DFT results

Within r2SCAN meta-GGA, the (11-20) surface of ScYRb2S4 (space group #164) (5.9 Å film) is found to have a surface electron affinity of 2.42 eV.

A sheet of HfZrSnSe6 (space group R3) (2 layers) was studied in optB88-vdW, where its surface electron affinity equals 5.91 eV.

Within HSE06 hybrid DFT, the (110) surface of diamond (carbon) (terminated by a half layer of C, with C beneath, from the bulk band edges) is found to have a surface electron affinity of 0.87 eV. In experiments on the (110) surface of C (Fd-3m), the surface electron affinity is 1.4 eV (diamond, single crystal, (110) face, oxygen-terminated surface, UPS).

The (110) surface of TlLiSe2 (space group #122) (10.5 Å film) was studied in HSE06 hybrid DFT, where its surface electron affinity equals 4.43 eV.